Simulation summary

We ran r2SCAN+rVV10 shifted to the HSE06 gap on barium iridium fluoride (BaIr₂F₁₂) (P1̄, no. 2) and found that its refractive index extrapolated to infinite wavelength is 1.79, its electronic contribution to the dielectric constant is 3.19, its real part of the complex refractive index at 589 nm is 2.41, its Δn(λ → ∞) is 0.076, its Δn(589 nm) is 1.093 and its E_onset (direct absorption, α = 1/μm) is 2.06 eV.
We ran r2SCAN+SOC on hole carriers in HT-clinoenstatite magnesium metasilicate and found that its Seebeck coefficient at 300 K and a carrier concentration of 1e+18 cm⁻³ is 676 μV K⁻¹, its Seebeck coefficient at 300 K and a carrier concentration of 1e+19 cm⁻³ is 478 μV K⁻¹, its Seebeck coefficient at 300 K and a carrier concentration of 1e+20 cm⁻³ is 283 μV K⁻¹ and its Seebeck coefficient at 300 K and a carrier concentration of 1e+21 cm⁻³ is 109 μV K⁻¹.
We ran r2SCAN+rVV10 on a substitutionally disordered alloy of CdGe₀.₇₅Sn₀.₂₅As₂ (I4̄2d, no. 122) and found that its ΔE_mix is 4.6 meV per atom, its enthalpic interaction parameter is 0.098 eV per shared site, its mass density is 5.60 g/cm3 and its relative excess volume V^E/V_Vegard is 0.0 %.
We ran r2SCAN+U+rVV10 on Cs3WBr8 (Cmc21) and found that its T_MFA is 168 K, its Weiss temperature θ_W is 168 K and its bandwidth of spin-wave excitations is 170 meV.
We ran DFT-LDA on V4Si3Ge (R3) and found that its volume per atom is 12.9 Å^3/atom.
When SiB₅C (Cm, no. 8) is calculated with r2SCANh, the volume per atom is 8.4 Å^3/atom.
When h-HfRuP is calculated with r2SCAN meta-GGA, the elastic stiffness constant C11 is 377 GPa, the elastic stiffness constant C12 is 157 GPa, the elastic stiffness constant C13 is 178 GPa, the elastic stiffness constant C33 is 340 GPa and the elastic stiffness constant C44 is 100 GPa.
We ran r2SCAN meta-GGA on BaPt3In4 (P4/mmm) and found that its average QTAIM atomic volume of Ba is 25.6 Å^3, its average QTAIM atomic volume of Pt is 27.1 Å^3 and its average QTAIM atomic volume of In is 20.1 Å^3.
When the Vac_O defect in iodyl disulfate (P2₁/c, no. 14) (site 4e at 0.08 0.67 0.68) is calculated with DD-RSH-CAM (remark: further charges may be stable), the E(2+/0) - E_VBM is 2.46 eV and the E_CBM - E(2+/0) is 3.64 eV.
We ran r2SCAN meta-GGA on Ag2BeSiO4 (I-4) and found that its E_form is -1.94 eV/atom.
Measurements on ZnSe (F-43m) find a shear modulus of 29.1 GPa. Measurements on ZnSe (cubic, F-43m) find a Young's modulus of 67.2 GPa. We ran optB88-vdW on zinc monoselenide (P6₃/mmc, no. 194) and found that its electronic density of states near the Fermi level (within about 0.2 eV) is 0.143 states/eV per atom, its shear modulus (VRH average) is 16.61 GPa, its aggregate Young's modulus Y (VRH) is 46.38 GPa, its elastic constant C11 is 107.5 GPa, its elastic constant C12 is 67.13 GPa and its elastic constant C13 is 47.65 GPa.
We ran r2SCAN+U on NiC2O4 (P21/c) and found that its antiferromagnetic ordering temperature is 50 K, its T_MFA is 69 K, its Weiss temperature θ_W is -67 K, its bandwidth of spin-wave excitations is 18 meV, its maximum spin-wave velocity is 11 km s⁻¹ and its minimum magnon velocity v_min is 5.4 km s⁻¹.
We ran r2SCAN+SOC on Ag2Cr2PS6 (C2/m) and found that its E_MAE is 0.010 meV per magnetic atom.
When LaMgFeAl₂ intermetallic (P4/mmm, no. 123) is calculated with r2SCAN meta-GGA, the volume per atom is 20.9 Å^3/atom.
When Au2MnGe (Pmma) is calculated with r2SCAN meta-GGA, the principal EFG component V_zz at the Mn site is -0.55 ×10²¹ V/m², the EFG asymmetry parameter η at the Mn site is 0.91, the magnitude of C_Q(Mn) is 4.38 MHz, the highest nuclear quadrupole resonance frequency of manganese is 1.18 MHz, the principal EFG component V_zz at the Ge site is -6.26 ×10²¹ V/m² and the EFG asymmetry parameter η at the Ge site is 0.88.
When Sc2CoPt3Si4 (P-4m2) is calculated with r2SCAN meta-GGA, the mean net atomic charge of Sc from Bader analysis is 1.67 e, the mean net atomic charge of Co from Bader analysis is -0.24 e, the mean net atomic charge of Pt from Bader analysis is -2.27 e and the mean net atomic charge of Si from Bader analysis is 0.93 e.